Compound  Symmetry  Theory  Remark  Total magnetic moment [μB/formula unit]
EuV₂Os₄Si₂  I4/mmm, #139  DFT (r2SCAN)  -  0.00
Li₃Hf₃Ta₂Co₅Ge₅  R3m, #160  r2SCAN+rVV10  -  0.00
La₃Mn₂As₂F₇  C2/m, #12  r2SCAN+U  -  0.00
Mo₂Ga₂C  P-3m1, #164  DFT (r2SCAN)  -  0.00
Mn2Ga3  P-3m1  DFT (r2SCAN)  the magnetic order is undecided  6.61
In₅AsP₄  R3m, #160  r2SCAN+rVV10  -  0.00
spinel MnCr2S4  Fd-3m  DFT (r2SCAN)  -  6.00
Mo₂B₉P₁₃  R3m, #160  DFT (r2SCAN)  -  0.00
Sr₂CuFeO₃Se  P4/nmm, #129  DFT-PBEsol  other calculations of this phase find no net moment  4.32
B28C3  P1  DFT (r2SCAN)  -  0.00
Cr₃FeAl₄  P4/mmm, #123  PBEsol+SOC  not the ground state  8.48
Fe₂Au₆Li  C2/m, #12  r2SCAN+SOC  another spin order may be lower  6.70
HgMnH₆  C2/m, #12  vdW-DF-cx+SOC  another spin order may be lower  2.96
MgZrN₂  R-3m, #166  DFT (r2SCAN)  -  0.00
chenite Pb₄Cu(SO₄)₂(OH)₆  -  r2SCAN+U  -  1.00
KRh₃O₆  P-6m2, #187  DFT (r2SCAN)  the magnetic order is undecided  0.79
Ba₁₂Ag₆Zn  Im-3, #204  DFT (r2SCAN)  -  2.24
CoAsO₄  Cmcm, #63  r2SCAN+U  -  0.00
Fe₂Ge  P-62m, #189  DFT (r2SCAN)  -  4.45
mullite-type Bi₂Fe₄O₉  -  r2SCAN+rVV10  -  0.00
NbVMn₄  P1, #1  DFT (r2SCAN)  the magnetic order is undecided  0.95
Mg₃₆MoIr₁₇  P4/mmm, #123  DFT (r2SCAN)  -  0.00
VRhTe  F-43m, #216  DFT-PBEsol  another spin order may be lower  2.00
RuIrO₄  Cmmm, #65  DFT (r2SCAN)  -  0.00
Y₅Mo₂O₁₂  C2/m, #12  DFT-PBEsol  -  1.00
Co₅CuSn₂  Pmm2, #25  DFT-PBEsol  another spin order may be lower  5.12
Ti₄CrZn₃Ga₈  P4/mmm, #123  DFT-PBEsol  the magnetic order is undecided  0.00
Sr₆Lu₁₇AgO₃₂  Pm, #6  PBE0  -  0.00
CuNiMnO₄  Imma, #74  DFT (r2SCAN)  -  4.00
antiperovskite Mn3GaC  Pm-3m  r2SCAN+rVV10  other calculations of this phase find no net moment  9.62
VWTe₄  Pmn2₁, #31  r2SCAN+rVV10  -  0.00
HfFe₄Ni  F-43m, #216  hybrid DFT (HSE06)  another spin order may be lower  10.54